Fe1 O3 Rb2 (Cmcm, orthorhombic) | r2SCAN+U (remark: the magnetic order is undecided) | maximum local moment m_max: 3.14 μ_B | saturation magnetization: 0.39 T | energy by which FM order is favored over the best competing order: 0.0 meV per magnetic atom
Al1 Co2 W1 (Fm-3m, cubic) | r²SCAN | maximum local moment m_max: 1.37 μ_B | saturation magnetization: 0.68 T | absolute value of the spin polarization at E_F: 88 % | energy by which FM order is favored over the best competing order: 100.8 meV per magnetic atom